Calculated properties

Task: estimate the r2SCAN meta-GGA result for CaBi₂O₆ (P3̄1m).
Answer: unit cell volume 133.4 Å³, number of formula units Z 1 and volume per atom 14.83 Å³

Task: estimate the PET-OMat-S (machine-learned potential) result for Fe₂Co₃Pt₂Ni (I4̄m2).
Answer: unit-cell volume (16 atoms) 198.3 Å³

Q: What does GGA-PBE give for 2H-Au?
A: The cell volume (2 atoms) is 36.44 Å³ and the volume per atom is 18.22 Å³.

Task: estimate the r2SCAN meta-GGA result for TaFe₂Pt₈ (C2/m).
Answer: volume of the unit cell 330.7 Å³ and number of formula units Z 2

Q: What does r2SCAN+rVV10 give for Tl₂CdBr₄ (P2₁)?
A: The cell volume (14 atoms) is 476.4 Å³.

Task: estimate the r2SCAN meta-GGA result for Nb₅Si₃B (P6₃/mcm).
Answer: cell volume V 265.9 Å³, number of formula units Z 2 and volume per atom 14.77 Å³

Q: What does r2SCAN+rVV10 give for C₁₅H₁₃ClN₂O₃ (P1̄)?
A: The unit cell volume (68 atoms) is 655.5 Å³.

Q: What does GGA-PBEsol give for YZn₂Sn₂ (P4/nmm)?
A: The unit cell volume is 219.9 Å³ and the number of atoms in the cell is 10.

Q: What does r2SCAN meta-GGA give for magnetite (Fe₃O₄) (Fd3̄m)?
A: The unit-cell volume (56 atoms) is 603.4 Å³.

Q: What does r2SCAN meta-GGA give for Nb3VGa2C2 (P3m1)?
A: The conventional cell volume is 110.4 Å³ and the number of formula units Z is 1.

Q: What does r2SCAN meta-GGA give for Na2BeGeO4 (P21/c)?
A: The cell volume V is 363.8 Å³ and the number of formula units Z is 4.

Q: What does r2SCAN+U give for CdNiFe₁₅Ge₇O₃₂ (Cm)?
A: The volume of the conventional unit cell is 1213 Å³ and the number of formula units Z is 2.

Task: estimate the r2SCAN meta-GGA result for PbBrF (Pnma).
Answer: unit-cell volume (Z = 4) 284.0 Å³ and volume per atom 23.67 Å³

Q: What does r2SCAN meta-GGA give for GePtS₂Se₂ (Imm2)?
A: The cell volume V (Z = 4) is 517.2 Å³ and the volume per atom is 21.55 Å³.

Task: estimate the GFN1-xTB (tight binding) result for wurtzite AlAs (P6₃mc).
Answer: volume of the conventional unit cell 86.75 Å³, number of formula units Z 2 and volume per atom 21.69 Å³

Q: What does HSE06 hybrid DFT give for CaTa₂O₆ (Pbcn)?
A: The unit cell volume (36 atoms) is 457.6 Å³.

Q: What does r2SCAN meta-GGA give for Y₃Rh (Pnma)?
A: The cell volume V (Z = 4) is 436.4 Å³.

Task: estimate the EAM (force field) result for Au₃Mg (I4/mmm).
Answer: cell volume V (8 atoms) 140.8 Å³

Task: estimate the r2SCAN meta-GGA result for Cs₄CrAgAs₃ (P2₁/m).
Answer: unit cell volume (18 atoms) 678.1 Å³

Task: estimate the DFT-LDA result for InAlO₃ (Pnma).
Answer: unit cell volume (20 atoms) 190.8 Å³

Task: estimate the r2SCAN meta-GGA result for ZrV₂H (C2).
Answer: unit cell volume 212.5 Å³ and number of atoms in the cell 16

Task: estimate the GGA-PBE result for GaAlB₂N₄ (P3m1).
Answer: cell volume 68.54 Å³, number of atoms in the cell 8 and volume per atom 8.567 Å³

Task: estimate the DFT-LDA result for LaBiO₂Te (I4mm).
Answer: cell volume 201.4 Å³, number of atoms in the cell 10 and volume per atom 20.14 Å³

Task: estimate the PET-OMAD-S (machine-learned potential) result for In₃GaP₃As (Cm).
Answer: unit cell volume 394.6 Å³, number of formula units Z 2 and volume per atom 24.66 Å³